When the junction between Al$_{0.0625}$Ga$_{0.9375}$P$_{0.875}$Sb$_{0.125}$ and AlAs, strained to Al$_{0.3125}$Ga$_{0.6875}$As (001) is calculated with HSE06 + SOC, the conduction-band offset (second layer minus the first layer) is -0.019 eV, the valence-band offset (first layer minus the second layer) is 0.496 eV, the calculated energy gap of the first layer is 1.502 eV and the calculated energy gap of the second layer is 1.979 eV.
We ran HSE06 + SOC on the junction between In$_x$Ga$_{1-x}$As (x = 0.875) and In$_{0.625}$Al$_{0.1875}$Ga$_{0.1875}$As$_{0.875}$P$_{0.125}$, strained to GaSb (001) and found that its conduction-band offset (second layer minus the first layer) is 0.305 eV, its valence-band offset (first layer minus the second layer) is 0.0268 eV, its calculated energy gap of the first layer is 0.218 eV and its calculated energy gap of the second layer is 0.550 eV.